Simulation summary

[PBEsol] LaCu2 (P6/mmm, hexagonal): ξ0 (clean limit) = 2651 nm, λ⟨ω²⟩ = 56 meV², intrinsic London penetration depth = 45 nm, electron-phonon-coupling-weighted log-average phonon energy = 9.4 meV
[r2SCAN, of the electrons alone, at long wavelengths] NaLiAs2Te4 (R-3m, rhombohedral): birefringence Δn = 1.758, refraction index = 4.280
[GW (G₀W₀@HSE06)] K2COS2·2H2O (C2, monoclinic): calculated electronic band gap = 6.0 eV
[r2SCAN+rVV10] Li2BiCuCl6 (R3, rhombohedral) (remark: without LO-TO splitting): highest phonon wavenumber at q = 0 (without LO–TO splitting) = 274 1/cm